Calculated properties

khatyrkite (Al₂Cu) by DFT (r2SCAN) -> volume of the unit cell 172.5 Å³, number of formula units Z 4, volume per atom 14.38 Å³
CuCdAlS₃ (Cm) by DFT (r2SCAN) -> volume of the unit cell (12 atoms) 245.5 Å³
Hf₅Cu (P4/mmm) by hybrid DFT (HSE06) -> volume of the unit cell 125.9 Å³, number of atoms in the cell 6
GaAlSeS (P3m1) by r2SCAN+D3(BJ) -> volume of the unit cell 92.37 Å³, number of formula units Z 1
CdPb₄S₃Se₂ (I4/mmm) by PET-OMat-S (machine-learned potential) -> volume of the unit cell (20 atoms) 548.5 Å³, volume per atom 27.43 Å³
KGdSiTe₄ (P2₁) by r2SCAN+rVV10 -> volume of the unit cell 481.2 Å³, number of formula units Z 2, volume per atom 34.37 Å³
In₂ScAlO₄ (P3̄m1) by DFT (r2SCAN) -> volume of the unit cell 104.2 Å³, number of atoms in the cell 8, volume per atom 13.02 Å³
AgInS₂ (silver indium sulfide) (P4̄m2) by hybrid DFT (HSE06) -> volume of the unit cell (Z = 1) 98.96 Å³
PbZrS3 (Pnma) by DFT (PBE) -> volume of the unit cell 503.8 Å³, number of formula units Z 4
In₂AlAsSb₂ (I4̄m2) by DFT (r2SCAN) -> volume of the unit cell 371.3 Å³, number of formula units Z 2
Mg₄SSeTe₂ (P4̄2m) by DFT (r2SCAN) -> volume of the unit cell (8 atoms) 229.5 Å³
SrAlF₆ (R3̄m) by DFT (r2SCAN) -> volume of the unit cell (hexagonal axes) 289.2 Å³, number of atoms in the cell 24, volume per atom 12.05 Å³
WMo₂S₃Se₃ (Cm) by PBE+D3(BJ) -> volume of the unit cell 331.5 Å³, number of formula units Z 2
LaIBrF (R3m) by r2SCAN+rVV10 -> volume of the unit cell (hexagonal axes, 12 atoms) 347.8 Å³
Pt₂Ni₃Cu₂Al₇ (Amm2) by PET-OMat-S (machine-learned potential) -> volume of the unit cell (Z = 2) 369.6 Å³
CdHg₂Zn₃Te₆ (Cm) by PBE+D3 -> volume of the unit cell 765.3 Å³, number of formula units Z 2
TaMoRh₆ (P6̄m2) by DFT (r2SCAN) -> volume of the unit cell 113.7 Å³, number of atoms in the cell 8, volume per atom 14.21 Å³
NiSbF (Pmn21) by DFT (r2SCAN) -> volume of the unit cell 101.5 Å³, number of formula units Z 2, volume per atom 16.91 Å³
ZnMnSn2O6 (R3) by r2SCAN+U -> volume of the unit cell (hexagonal axes, 30 atoms) 352.5 Å³
K₂SeCl₄ (I4/mmm) by SevenNet-l3i5 (machine-learned potential) -> volume of the unit cell (Z = 2) 444.3 Å³
Cu₃AlGa₂S₆ (C2/m) by DFT (PBEsol) -> volume of the unit cell 449.3 Å³, number of atoms in the cell 24
Ca3AsN (Pnma) by DFT (r2SCAN) -> volume of the unit cell (Z = 4) 425.6 Å³
Hf₃ZrCN₃ (P4/mmm) by BEEF-vdW -> volume of the unit cell 96.43 Å³, number of formula units Z 1
K₂NiBr₅ (I4mm) by DFT (r2SCAN) -> volume of the unit cell 516.3 Å³, number of formula units Z 2
V₃Rh₇ (C2/m) by SevenNet-l3i5 (machine-learned potential) (remark: doubtful: it relaxed to a cell whose proportions differ from the given one's by over 8%) -> volume of the unit cell 279.7 Å³, number of atoms in the cell 20
Ba₂CoSi (R3m) by vdW-DF-cx -> volume of the unit cell (hexagonal axes, 12 atoms) 366.7 Å³
Eu₂O₂(SO₄) (europium oxysulfate) (C2/c) by revPBE+D3 -> volume of the unit cell 454.0 Å³, number of formula units Z 4
LaYSc₂Au₄Ga₄ (C2/m) by PET-MAD-S 1.6 (machine-learned potential) -> volume of the unit cell (24 atoms) 486.4 Å³, volume per atom 20.27 Å³
Hf₂VC₃ (I4/mmm) by PET-OMat-S (machine-learned potential) -> volume of the unit cell (Z = 2) 137.6 Å³
In₂SeS (R3m) by r2SCAN+rVV10 -> volume of the unit cell (hexagonal axes, 12 atoms) 334.6 Å³
BaSr₃Zr₄O₁₂ (Im3̄m) by SevenNet-0+D3(BJ) (machine-learned potential) -> volume of the unit cell 588.3 Å³, number of atoms in the cell 40
2H-WSSe (P6₃mc) by DFT-LDA -> volume of the unit cell (Z = 2) 106.8 Å³